Computed values

| Crystal | Symmetry | Theory | Result |
|---|---|---|---|
| Fe7Al12 | P-1 | DFT-r2SCAN | conventional cell volume (Z = 1) 256.5 Å³ |
| MoCo2 | Fd-3m | MACE-MPA-0 (machine-learned potential) | conventional cell volume 288.8 Å³; number of formula units Z 8 |
| ordered NiZr0.625Ti0.375 | I4/mmm | DFT-PBEsol | conventional cell volume 475.0 Å³; number of atoms in the cell 32 |
| cesium telluride | I-42d | r2SCAN+rVV10 | conventional cell volume (24 atoms) 1457 Å³; volume per atom 60.71 Å³ |
| rocksaline MgWN2 | - | AM05 | conventional cell volume (8 atoms) 76.89 Å³ |
| cubic BAs | F-43m | rVV10 | conventional cell volume 113.0 Å³; number of atoms in the cell 8 |
| Li29MgZnO(CN2)15(NH2) | Cm | DFT-r2SCAN | conventional cell volume (160 atoms) 1886 Å³ |
| Zr2TiNi | P4/mmm | DFT-r2SCAN | conventional cell volume (4 atoms) 72.51 Å³; volume per atom 18.13 Å³ |
| Mg2Zr4CN | P-3m1 | DFT-r2SCAN | conventional cell volume 149.0 Å³; number of formula units Z 1; volume per atom 18.63 Å³ |
| LiOH·H2O | C2/m | DFT-r2SCAN | conventional cell volume 179.5 Å³; number of formula units Z 4 |
| Ti2PtS3Se3 | P3m1 | HSE06+D3(BJ) | conventional cell volume (9 atoms) 173.5 Å³; volume per atom 19.28 Å³ |
| In2CuP | Cmcm | PET-OMat-S (machine-learned potential) | conventional cell volume 350.1 Å³; number of formula units Z 4; volume per atom 21.88 Å³ |
| IrAgCuAl5 | P3m1 | OFR2 | conventional cell volume 123.4 Å³; number of atoms in the cell 8 |
| Y4Pd2Ag | R-3m | DFT-r2SCAN | conventional cell volume (hexagonal axes, Z = 3) 517.0 Å³; volume per atom 24.62 Å³ |
| Cs2LiPuAt6 | Fm-3m | r2SCAN+rVV10 | conventional cell volume (40 atoms) 1861 Å³ |
| YCuS2 | P2_12_12_1 | DFT-PBEsol | conventional cell volume 307.7 Å³; number of formula units Z 4 |
| sodium magnesium fluoride | Pm-3m | PET-MAD-S 1.6 (machine-learned potential) | conventional cell volume (5 atoms) 58.65 Å³ |
| Li6ZnCl8 | Fm-3m | MACE-MPA-0 (machine-learned potential) | conventional cell volume 1111 Å³; number of atoms in the cell 60 |
| ordered TaZr0.75Ti0.25Si | C2/m | DFT-HSE06 | conventional cell volume 408.2 Å³; number of atoms in the cell 24 |
| ScNb2B4 | Immm | DFT-PBEsol | conventional cell volume 147.5 Å³; number of formula units Z 2 |
| Ti4CN3 | I4/mmm | DFT-r2SCAN | conventional cell volume (16 atoms) 154.2 Å³; volume per atom 9.640 Å³ |
| Cs3Au3As2 | R-3m | DFT-r2SCAN | conventional cell volume (hexagonal axes) 812.4 Å³; number of formula units Z 3 |
| ordered Sn0.375Si0.625 | P-43m | DFT-r2SCAN | conventional cell volume (8 atoms) 202.1 Å³ |
| Mn(H2PO3)(H2PO2) | Cc | r2SCAN+U+rVV10 | conventional cell volume (48 atoms) 521.8 Å³ |